The (C_O + S_O) complex in β-Ga2O3 was studied in hybrid DFT (HSE06) (remark: the host may rearrange around C_O(+2)), where its binding energy (C_O^{+2} + S_O^{0} -> (C_O–S_O)^{+2}, isolated defects minus complex) equals 0.57 eV.
The (Vac_Si + Li_i) complex in low quartz (SiO2) was studied in hybrid DFT (HSE06) (remark: the atom fills the vacancy; v_Si–Li_i(-3) may not be converged; v_Si(-4) may not be converged), where its binding energy (Vac_Si^{-4} + Li_i^{+1} -> (Vac_Si–Li_i)^{-3}, isolated defects minus complex) equals 5.79 eV.
Within PBE0, the (Zn_Sn + Vac_O) complex in rutile SnO2 is found to have a binding energy (Zn_Sn^{-1} + Vac_O^{+2} -> (Zn_Sn–Vac_O)^{+1}, isolated defects minus complex) of 2.06 eV and a binding energy (Zn_Sn^{-2} + Vac_O^{+2} -> (Zn_Sn–Vac_O)^{0}, isolated defects minus complex) of 2.60 eV.
The (W_Hf + Vac_Zr) complex in ordered Hf0.5Zr0.5O2 (Pc) (ordered arrangement of the alloy atoms) was studied in hybrid DFT (HSE06) (remark: v_Zr can rearrange into a lower defect; a level of W_Hf–v_Zr may be missing), where its binding energy (EF at midgap, isolated defects minus complex) equals 1.82 eV.
Within hybrid DFT (HSE06), the (Al_Zn + Hf_In) complex in InGaZnO4 (P2/m) (ordered arrangement of the alloy atoms) is found to have a binding energy (Al_Zn^{+1} + Hf_In^{+1} -> (Al_Zn–Hf_In)^{+2}, isolated defects minus complex) of -0.19 eV.
Within hybrid DFT (HSE06), the (Vac_S + H_i) complex in 2H-WS2 (P63/mmc) is found to have a binding energy (Vac_S^{0} + H_i^{+1} -> (Vac_S–H_i)^{+1}, isolated defects minus complex) of 1.41 eV, a binding energy (Vac_S^{0} + H_i^{0} -> (Vac_S–H_i)^{0}, isolated defects minus complex) of 2.16 eV and a binding energy (Vac_S^{-1} + H_i^{0} -> (Vac_S–H_i)^{-1}, isolated defects minus complex) of 2.32 eV.
Within hybrid DFT (HSE06), the (Ge_Si + P_Si) complex in 4H-SiC is found to have a binding energy (EF at the VBM, isolated defects minus complex) of 0.03 eV, a binding energy (EF at midgap, isolated defects minus complex) of 0.03 eV, a binding energy (EF at the CBM, isolated defects minus complex) of 0.03 eV and a binding energy (neutral defects, isolated defects minus complex) of 0.03 eV.
The (Ta_Zr + Vac_Zr) complex in monoclinic ZrO2 was studied in hybrid DFT (HSE06) (remark: the host may rearrange around Ta_Zr–v_Zr(0); the host may rearrange around v_Zr(0); v_Zr can rearrange into a lower defect), where its binding energy (neutral defects, isolated defects minus complex) equals 3.07 eV.
The (O_N + N_i) complex in wurtzite AlN (P63mc) was studied in hybrid DFT (HSE06) (remark: O_N–N_i(-2) has rearranged away from the named sites), where its binding energy (EF at the CBM, isolated defects minus complex) equals 3.71 eV.
Within hybrid DFT (HSE06), the (Sc_Hf + Ti_Hf) complex in polar orthorhombic HfO2 (Pca21) is found to have a binding energy (EF at midgap, isolated defects minus complex) of 0.10 eV and a binding energy (neutral defects, isolated defects minus complex) of 0.11 eV.
The (Be_B + Vac_N) complex in cubic BN was studied in hybrid DFT (HSE06) (remark: Be_B–v_N(-2) has rearranged away from the named sites; v_N can rearrange into a lower defect), where its binding energy (EF at the CBM, isolated defects minus complex) equals 0.14 eV.
Mg on Zn's site next to a vacancy of O in wurtzite ZnO (P63mc) was studied in hybrid DFT (HSE06), where its binding energy (Mg_Zn^{0} + Vac_O^{+2} -> (Mg_Zn–Vac_O)^{+2}, isolated defects minus complex) equals -0.20 eV and its binding energy (Mg_Zn^{0} + Vac_O^{0} -> (Mg_Zn–Vac_O)^{0}, isolated defects minus complex) equals -0.45 eV.